Q: What does HSE06 hybrid DFT give for the (110) surface plane of chalcopyrite GaAlAs2 [#122] (outermost layer GaAlAs2, subsurface GaAlAs2, from the bulk band edges)?
A: The surface ionization energy is 5.55 eV.

Task: estimate the r2SCAN meta-GGA result for the (110) surface plane of monoclinic Pb5SnS6 [#10] (film 7.2 angstroms in thickness).
Answer: surface ionization energy 5.17 eV

Task: estimate the HSE06 hybrid DFT result for the (10-10) surface plane of trigonal Cd2TeSe [#156] (outermost layer CdTe, subsurface CdSe, from the bulk band edges).
Answer: surface ionization energy 5.81 eV

Task: estimate the HSE06 hybrid DFT result for the (11-20) surface plane of rhombohedral MgHfAs2 [#166] (film 11.4 angstroms in thickness).
Answer: surface ionization energy 4.55 eV

Task: estimate the r2SCAN meta-GGA result for the (110) surface plane of orthorhombic Rb2RhCo2S4 [#69] (film 4.9 angstroms in thickness).
Answer: surface ionization energy 3.02 eV

Task: estimate the r2SCAN meta-GGA result for the (10-14) surface plane of rhombohedral Ba3Mn2IrO9 [#166] (outermost layer half a layer of O, subsurface Mn2O2, from the bulk band edges).
Answer: surface ionization energy 5.38 eV

Task: estimate the r2SCAN+rVV10 result for the (01-1) surface of AgBSe2 [P-1] (ending in Se over B and Ag, from the bulk band edges).
Answer: surface ionization energy 5.66 eV

Task: estimate the r2SCAN+U result for the (100) surface of InMoO4 [Cmmm] (ending in O over InMoO2, from the bulk band edges).
Answer: surface ionization energy 6.94 eV

Q: What does r2SCAN+rVV10 give for the (0001) surface plane of rhombohedral MgAl2Te4 [#166]?
A: The surface ionization energy is 4.66 eV.

Q: What does r2SCAN meta-GGA give for the (11-1) surface plane of monoclinic Zn2Si2SbAs3 [#5] (outermost layer SiAs, subsurface ZnAs, from the bulk band edges)?
A: The surface ionization energy is 5.06 eV.

Task: estimate the r2SCAN+D3(BJ)-ATM result for the (001) surface plane of tetragonal Sc4CSn2 [#139] (film 7.4 angstroms in thickness).
Answer: surface ionization energy 3.89 eV

Task: estimate the DFT-LDA result for the (010) surface plane of monoclinic Ga3AlN2As2 [#8] (film 3.5 angstroms in thickness).
Answer: surface ionization energy 5.43 eV

Q: What does r2SCAN+rVV10 give for the (210) surface of BaSeO4 [Pnma]?
A: The surface ionization energy is 7.59 eV.

Task: estimate the r2SCAN meta-GGA result for the (0001) surface plane of rhombohedral SiI3 [#148].
Answer: surface ionization energy 6.69 eV

Q: What does HSE06 hybrid DFT give for the (010) surface plane of monoclinic KCa(NH2)3 [#14] (outermost layer H, subsurface KNH3, from the bulk band edges)?
A: The surface ionization energy is 4.33 eV.

Q: What does r2SCAN meta-GGA give for the (11-1) surface plane of monoclinic CrSnO4 [#14] (outermost layer O, subsurface O and Cr2Sn2O4, from the bulk band edges)?
A: The surface ionization energy is 6.02 eV.

Task: estimate the DFT-LDA result for the (100) surface plane of tetragonal In2GaP2Sb [#119] (film 4.2 angstroms in thickness).
Answer: surface ionization energy 4.71 eV

Task: estimate the HSE06 hybrid DFT result for the (011) surface plane of monoclinic Sr2SiS4 [#11] (outermost layer SrS, subsurface S, from the bulk band edges).
Answer: surface ionization energy 5.76 eV

Q: What does DFT (PBEsol) give for the (10-11) surface plane of rhombohedral LaBiO3 [#148] (film 10.2 angstroms in thickness)?
A: The surface ionization energy is 5.51 eV.

Task: estimate the r2SCAN+rVV10 result for the (101) surface plane of monoclinic CH3NH3AsO2·H2O [#4] (outermost layer half a layer of H, subsurface 2 H, N (out of HN) and C, from the bulk band edges).
Answer: surface ionization energy 4.72 eV

Q: What does HSE06 hybrid DFT give for the (001) surface plane of monoclinic Cu2ZnSiTe2Se2 [#5] (outermost layer half a layer of Zn, subsurface Te, from the bulk band edges)?
A: The surface ionization energy is 5.40 eV.

Q: What does r2SCAN meta-GGA give for the (100) surface plane of cubic Rb2NaYH6 [#225]?
A: The surface ionization energy is 4.36 eV.

Q: What does r2SCAN+rVV10 give for the (001) surface plane of monoclinic Mg2Sn2As3P [#5] (outermost layer half a layer of As, subsurface Mg, from the bulk band edges)?
A: The surface ionization energy is 4.83 eV.

Q: What does r2SCAN meta-GGA give for the (21-34) surface plane of rhombohedral Lu3AlO6 [#148]?
A: The surface ionization energy is 4.79 eV.

Task: estimate the r2SCAN+U result for the (100) surface of NdCu3Fe4O12 [Im-3] (remark: 4f levels left out).
Answer: surface ionization energy 5.60 eV

Q: What does r2SCAN meta-GGA give for the (111) surface plane of cubic ScRhZn4 [#216] (outermost layer Sc, subsurface Zn, from the bulk band edges)?
A: The surface ionization energy is 3.36 eV.

Q: What does HSE06 hybrid DFT give for the (010) surface plane of monoclinic Rb2Cd2OSe2 [#12] (film 4.3 angstroms in thickness)?
A: The surface ionization energy is 3.47 eV.

Q: What does r2SCAN meta-GGA give for the (001) surface of LiUN2 [I41/amd] (11.0 Å film)?
A: The surface ionization energy is 2.04 eV.

Task: estimate the HSE06 hybrid DFT result for the (112) surface plane of orthorhombic Sr2ZnF6 [#64] (outermost layer F (out of SrF2), subsurface F and Sr, from the bulk band edges).
Answer: surface ionization energy 8.50 eV

Q: What does HSE06 hybrid DFT give for the (110) surface plane of monoclinic Ca3CuIrO6 [#15] (outermost layer CaO, subsurface O, from the bulk band edges)?
A: The surface ionization energy is 4.56 eV.

Q: What does HSE06 hybrid DFT give for the (100) surface of In4(P2S6)3 [P21/c] (ending in 9 S over 3 P, from the bulk band edges)?
A: The surface ionization energy is 6.85 eV.

Q: What does r2SCAN meta-GGA give for the (011) surface plane of orthorhombic La3Gd5O12 [#24] (outermost layer O, subsurface GdO2 and 2 La, from the bulk band edges)?
A: The surface ionization energy is 4.53 eV.